HSE06 with spin-orbit coupling where it matters, averaged at 300 K, over all directions predicts that ZnHfN2 (P3m1) has a mean hole mass in HSE06 of 0.59 mₑ.
HSE06 with spin-orbit coupling where it matters, averaged at 300 K gives MgIn2N2 (R-3m) a mean hole mass in HSE06 of 0.53 mₑ.